Simulation summary

| Compound | Space group | Case | Theory | Remark | Result |
|---|---|---|---|---|---|
| Sc2(CN2)3 | R-3c | Mn on Sc's site, in equilibrium with the phases into which the crystal would decompose | r²SCAN with HSE06 band edges | - | defect formation energy at the valence band maximum (q = +1) -0.41 eV; defect formation energy at the valence band maximum (q = -1) 3.20 eV |
| Ag1 Ga1 S3 Zn1 | #8 | - | hybrid DFT (HSE06) | - | calculated lowest direct bandgap 1.93 eV; calculated band gap including spin-orbit coupling 1.88 eV; theoretical density 4.43 g/cm³; energy above the convex hull of competing phases 22 meV per atom |
| BaPdPtIn2 | P4/nmm | - | DFT (r2SCAN) | - | mean Ba Bader volume 26.4 Å3; mean Pd Bader volume 23.9 Å3; mean Pt Bader volume 30.1 Å3; mean In Bader volume 21.3 Å3 |
| C$_{16}$H$_{14}$N$_2$OS$_2$ | #5 | - | r²SCAN+rVV10 | - | electron density-of-states effective mass 7.4 m₀; effective DOS N$_c$ (T = 300 K) 5.1e+20 cm⁻³; gap to the next-higher conduction band 0.00 eV; m$_h$ 31 m₀; DOS effective mass m*$_{DOS}$ (holes) 11 m₀; 300 K effective density of valence-band states N$_V$ 8.6e+20 cm⁻³ |
| TiTa3Mn8 | P3m1 | - | DFT (r2SCAN) | - | calculated bandgap energy 0.0 eV |
| Cs3Rb3ZnCoO5 | Cm | - | r²SCAN+U | - | Co local moment 2.35 μB |
| C3 Hf2 Ta2 | #12 | S interstitial | DFT (r2SCAN) | with one C atom pushed out of its site, with the framework broken | S binding energy (one added atom) 0.25 eV |
| Ge1 O6 Ta2 | #9 | As dopant on a Ge site, in the growth that favours it most | r²SCAN with HSE06 band edges | - | defect formation energy E^f for a mid-gap Fermi level 0.77 eV |
| Mg2 Pd4 Sc1 Y1 | #166 | - | DFT (r2SCAN) | metallic, and in good metals electrons carry most of the heat | Pugh's ductility index (B/G) 3.38; longitudinal acoustic velocity 4.45 km s⁻¹; S-wave velocity V$_S$ 2.05 km s⁻¹; average sound velocity 2.31 km s⁻¹; Debye temperature (Θ$_D$) 263 K; minimal lattice thermal conductivity (k$_{min}$) 0.69 W/m-K |
| nickel monosilicide | #194 | - | DFT (PBEsol) | - | lowest optical-branch frequency at the BZ center (negative for an imaginary mode) 183.0 cm⁻¹ |
| Cl6 Cu1 Fr2 Mn1 | #139 | - | r²SCAN+U+rVV10 | - | net magnetic moment μ 0.4 μB/atom |
| amorphous O$_{0.6}$Y$_{0.4}$ | - | Hf dopant on an Y site, mean over sites | hybrid DFT (HSE06) | this method missed its lab check; a learned potential made the glass; only 3 of 6 sites gave a value | vertical (Franck–Condon) 0 → +1 transition level above the VBM 3.28 eV; E$_{CBM}$ − ε$_{vert}$(0→+1) 1.92 eV |
| Mn8 O29 Sr16 | #1 | - | r²SCAN+U, with faces that a learned potential relaxed and DFT didn't | - | formation energy of a 5 nm nanoparticle from MLIP-relaxed slabs (no DFT relaxation) -2.645 eV/atom |
| Bi1 Ca3 P1 | #221 | - | r²SCAN+rVV10 | - | energy above the hull (EAH) 81 meV per atom; cohesive energy 3.69 eV/atom; theoretical density 3.83 g/cm³; heat of formation with spin-orbit effects included -1.126 eV/atom |
| Fe1 Ru1 Sc4 | #97 | at 4 GPa | DFT (PBEsol) | - | K$_0$ 113 GPa |
| Ge3 Ru2 | #116 | conduction-band electrons | HSE06 with spin–orbit coupling | - | absolute Seebeck coefficient S(T = 600 K) at doping level N = 1e+18 cm⁻³ -743 μV/K; absolute Seebeck coefficient S(T = 600 K) at doping level N = 1e+19 cm⁻³ -578 μV/K; absolute Seebeck coefficient S(T = 600 K) at doping level N = 1e+20 cm⁻³ -380 μV/K; absolute Seebeck coefficient S(T = 600 K) at doping level N = 1e+21 cm⁻³ -183 μV/K |